Simulation summary

Formula; Method; Calculated lowest direct bandgap [eV]; experiment
andalusite (Al2SiO5); HSE06; 6.83; band gap = 9.2 eV (andalusite, 300 K, normal-incidence specular reflectance)